r2SCAN run on tetragonal Al1 Pt1 Ta2 (P4mm) finished: unscreened plasma frequency = 4.01 eV, r.m.s. Fermi speed = 4.91 ×10⁵ m/s, ρλ = 16.0 ×10⁻¹⁶ Ω m², smallest principal plasma frequency = 3.93 eV, maximum plasma energy ħω_p = 4.05 eV, ρλ product along the best axis = 14.9 ×10⁻¹⁶ Ω m²